At the hybrid DFT (HSE06) level, Cr on Ge's site in β-Ge3N4 (P63/m) shows an ε(+/0) − E_v of 0.79 eV, a donor ionization energy (+/0) of 2.91 eV, an acceptor ionization energy (0/-) of 2.76 eV and an E_c − ε(0/-) of 0.94 eV.
According to DFT (r2SCAN), a Hf monovacancy adjacent to a F-for-O substitution in monoclinic HfO2 (remark: the host may rearrange around F_O–v_Hf(0); the host may rearrange around F_O–v_Hf(-1)) has an acceptor ionization energy (0/-) of 0.98 eV.
According to r2SCAN+rVV10 with HSE06 band edges, an O-for-Br substitution in ZnBr2 (I41/acd) (16d: 0, 0.25, 0.0) has an acceptor ionization energy (0/-) of 1.90 eV and an E_c − ε(0/-) of 2.62 eV.
At the hybrid DFT (HSE06) level, a H interstitial in SrMgB2O5 (P21/c) shows an ε(+/-) − E_v of 3.79 eV and an E_c − ε(+/-) of 2.83 eV.
At the DD-RSH-CAM level, Na on Sm's site in NaSmSe2 (R-3m) (remark: further charges may be stable; 4f levels left out) shows an ε(0/2-) − E_v of 0.84 eV and an E_c − ε(0/2-) of 2.17 eV.
At the hybrid DFT (HSE06) level, a F-on-N antisite defect in Ba2BN2F (Pnma) (4c position, (x, y, z) = (0.31, 0.25, 0.74)) shows an ε(2+/0) − E_v of 0.95 eV, an E_c − ε(2+/0) of 2.74 eV, an acceptor ionization energy (0/-) of 3.40 eV and an E_c − ε(0/-) of 0.29 eV.
At the r2SCAN with HSE06 band edges level, a Ca monovacancy in Ca2BiO2(AsO4) (Cmc21) shows an ε(2+/+) − E_v of 0.57 eV, an E_c − ε(2+/+) of 3.96 eV, an ε(-/2-) − E_v of 1.43 eV and an E_c − ε(-/2-) of 3.10 eV.
At the r2SCAN+rVV10 with HSE06 band edges level, a Li-for-Hg substitution in HgCdTe2 (Pmn21) shows an acceptor ionization energy (0/-) of 0.04 eV and an E_c − ε(0/-) of 0.68 eV.